Compound; Space group; Functional; ΔE relative to the Pn-3m configuration [meV atom⁻¹]
Ni2InSn3; P-4m2; PET-OMat-S (machine-learned potential); 1.255